Simulation summary

formula, symmetry, method, result, measured
MgRu2O8, P1, r2SCAN+rVV10, net magnetic moment μ 0.18 μB/atom, -
In2O3 (indium oxide), #160, r2SCAN, energy above the hull (EAH) 109 meV per atom; cohesion energy 4.41 eV atom⁻¹; volumetric mass density 6.87 g/cm^3, "In2O3 (Ia-3): cohesive energy 4.46 eV per atom (heats of formation), density 7.12 g/cm³ (bulk)"